First-principles data

When ReCo5Al4 (P4/mmm) is calculated with r²SCAN, the volume of the conventional unit cell (10 atoms) is 116.4 Å³.

When Ag1 In1 Mg1 Te3 (Cm) is calculated with PET-MAD-S 1.6 (machine-learned potential), the volume of the conventional unit cell is 406.4 Å³, the number of atoms in the cell is 12 and the volume per atom is 33.87 Å³.

When Pb1 S1 Se1 (P2/m) is calculated with MACE-MPA-0 (machine-learned potential), the volume of the conventional unit cell is 181.2 Å³, the number of atoms in the cell is 6 and the volume per atom is 30.20 Å³.

We ran PET-OMat-S (machine-learned potential) on Hg1 Pb7 Se7 Te1 (P3m1) and found that its volume of the conventional unit cell is 595.8 Å³, its number of formula units Z is 1 and its volume per atom is 37.24 Å³.

We ran PET-OMat-S (machine-learned potential) on GaAlSb2 (R3m) and found that its volume of the conventional unit cell (hexagonal axes, 12 atoms) is 361.6 Å³.

We ran r²SCAN on La4 Li1 Y1 (P6_3/mmc) and found that its volume of the conventional unit cell (12 atoms) is 426.6 Å³ and its volume per atom is 35.55 Å³.

We ran r²SCAN on Cu1 Mo1 Rh2 (I4/mmm) and found that its volume of the conventional unit cell (Z = 2) is 108.8 Å³.

When HgZn7S7Se (P3m1) is calculated with GGA-PBEsol, the volume of the conventional unit cell (16 atoms) is 323.7 Å³.

We ran GGA-PBEsol on Nb1 Ni4 V3 (I4mm) and found that its volume of the conventional unit cell is 196.6 Å³ and its number of atoms in the cell is 16.

We ran HSEsol on As1 Cu7 K40 O16 Se8 (Imm2) and found that its volume of the conventional unit cell (144 atoms) is 3813 Å³.

When N1 Nb1 O1 (C2/m) is calculated with GGA-PBEsol, the volume of the conventional unit cell (24 atoms) is 323.8 Å³.

When Cu2 Ta1 Ti4 W2 (C2/m) is calculated with r²SCAN, the volume of the conventional unit cell (18 atoms) is 279.7 Å³.

When Ba2Zr2Se3Te3 (P-6m2) is calculated with MACE-MPA-0 (machine-learned potential), the volume of the conventional unit cell is 323.2 Å³, the number of atoms in the cell is 10 and the volume per atom is 32.32 Å³.

We ran r²SCAN on Ge3 Ir2 Ni2 Si1 (Pm) and found that its volume of the conventional unit cell is 114.8 Å³, its number of formula units Z is 1 and its volume per atom is 14.35 Å³.

When Br4 Ca1 Sr1 (P2/m) is calculated with optB86b-vdW, the volume of the conventional unit cell is 205.7 Å³ and the number of formula units Z is 1.

We ran HSE06+D3 on Ag1 Bi1 O1 S1 (P4/nmm) and found that its volume of the conventional unit cell (Z = 2) is 139.2 Å³.

When Zn3N4Te (Pmn21) is calculated with r²SCAN, the volume of the conventional unit cell is 201.0 Å³ and the number of formula units Z is 2.

When Ga1 Pt1 Ta1 Te5 (C2/m) is calculated with r2SCAN+rVV10, the volume of the conventional unit cell is 1862 Å³ and the number of formula units Z is 8.

When As1 F7 O1 W1 (P2_1/m) is calculated with r2SCAN+D4, the volume of the conventional unit cell is 293.0 Å³ and the number of atoms in the cell is 20.

When Rh1 Ru2 Ti3 (P4/mmm) is calculated with r²SCAN, the volume of the conventional unit cell (Z = 1) is 87.38 Å³.

We ran MACE-MPA-0 (machine-learned potential) on Cd1 Mn4 Nb1 (F-43m) and found that its volume of the conventional unit cell is 324.4 Å³ and its number of atoms in the cell is 24.

We ran PBE+D3(BJ) on Ga1 In1 Te2 (P6_3mc) and found that its volume of the conventional unit cell is 258.8 Å³, its number of formula units Z is 2 and its volume per atom is 32.35 Å³.

When Ba4 Fe1 Nb1 O8 (Cmmm) is calculated with r2SCAN+U, the volume of the conventional unit cell (Z = 2) is 442.7 Å³ and the volume per atom is 15.81 Å³.

When Ca1 H9 K3 Mg2 (P-3m1) is calculated with r²SCAN, the volume of the conventional unit cell is 212.7 Å³ and the number of formula units Z is 1.

When Sc1 Si1 Te1 (P-3m1) is calculated with r2SCAN+D4, the volume of the conventional unit cell is 146.0 Å³, the number of formula units Z is 2 and the volume per atom is 24.33 Å³.

We ran GGA-PBEsol on Ba1 Hg1 O2 (R-3m) (remark: doubtful) and found that its volume of the conventional unit cell (hexagonal axes, Z = 3) is 279.1 Å³ and its volume per atom is 23.26 Å³.

We ran r²SCAN on CoAlSi (Pnma) and found that its volume of the conventional unit cell is 149.8 Å³ and its number of atoms in the cell is 12.

When Sr2CoN2O8 (C2/m) is calculated with HSE, the volume of the conventional unit cell is 340.2 Å³ and the number of atoms in the cell is 26.

When As2 Ba4 S1 (Fd-3m) is calculated with GGA-PBEsol, the volume of the conventional unit cell (Z = 8) is 2385 Å³.

When Ag1 Au1 Se6 Sr2 Y2 (Amm2) is calculated with HISS, the volume of the conventional unit cell (Z = 2) is 613.5 Å³.

We ran revPBE on CuAu-ordered AlGaN2 (P-4m2) and found that its volume of the conventional unit cell is 46.37 Å³ and its number of atoms in the cell is 4.

When In1 Nb4 Rh5 (P4/mmm) is calculated with r²SCAN, the volume of the conventional unit cell (Z = 1) is 158.2 Å³.